Calculated properties

r2SCAN meta-GGA predicts that Y₄NiPd₃ (Pm, No. 6) has a bulk modulus of 88 GPa. PET-OMAD-S (machine-learned potential) predicts that IrCu (P4/nmm, No. 129) has a bulk modulus of 240 GPa. r2SCAN+rVV10 gives Hg5Se4S (R3m) a bulk modulus of 55 GPa. r2SCAN+rVV10 gives Rb₄TlBr₅ (I4/m, No. 87) a bulk modulus of 17 GPa. r2SCAN meta-GGA gives Ta₅GaGe₂ (I4/mcm, No. 140) a bulk modulus of 206 GPa. r2SCAN meta-GGA gives Ag₃RhF₈ (C222, No. 21) a bulk modulus of 32 GPa. r2SCAN meta-GGA gives Fe₃RuAl₄ (P4/mmm, No. 123) a bulk modulus of 151 GPa. r2SCAN meta-GGA predicts that Rb₂C₂ (rubidium acetylide) (Pnma, No. 62) has a bulk modulus of 20 GPa. PET-MAD-S 1.6 (machine-learned potential) gives NaCuMgSnSe₄ (I4̄, No. 82) a bulk modulus of 43 GPa. r2SCAN meta-GGA gives K3Cu3As2 (R-3m) a bulk modulus of 28 GPa. GGA-PBEsol predicts that Ti₄TaPd₃ (P4/mmm, No. 123) has a bulk modulus of 168 GPa. DFT-LDA gives Ta₂VN₃ (R32, No. 155) a bulk modulus of 382 GPa.